First-principles data

LaNi₄Si (space group Cmmm); BEEF-vdW; volume of the conventional unit cell (Z = 2) 176.3 Å³
cubic CsSrCl3 (space group Pm-3m); PET-OMAD-S (machine-learned potential); volume of the unit cell 176.4 Å³; number of atoms in the cell 5
Zr₃SnO (space group Cmcm); r²SCAN; volume of the unit cell 364.4 Å³; number of formula units Z 4
PbZrN₂ (space group P3m1); PET-OMAD-S+D3(BJ) (machine-learned potential); cell volume (Z = 1) 74.32 Å³
ordered Sn₀.₂₅Ge₀.₁₂₅Si₀.₆₂₅ (space group P3m1); OFR2; unit-cell volume (8 atoms) 188.6 Å³; volume per atom 23.57 Å³
GaSiAsP₂ (space group Pnma); r²SCAN; volume of the conventional unit cell (Z = 4) 422.2 Å³
RbGaIn2Cl6 (space group R3); HSE06; cell volume V (hexagonal axes, 30 atoms) 955.9 Å³
Cs₄AuBi₃ (space group P2₁); r2SCAN+rVV10; volume of the unit cell (16 atoms) 757.9 Å³
AgNO3 (space group R-3c); mBEEF; volume of the unit cell (hexagonal axes, 30 atoms) 419.8 Å³; volume per atom 13.99 Å³
CsTa₈Si₂Te₈ (space group C222); r²SCAN; volume of the unit cell 1088 Å³; number of atoms in the cell 38
bcc potassium; MACE-MPA-0 (machine-learned potential); unit-cell volume (2 atoms) 149.6 Å³
Zn₃AlCrN₄ (space group P2₁/c); r²SCAN; cell volume 385.2 Å³; number of formula units Z 4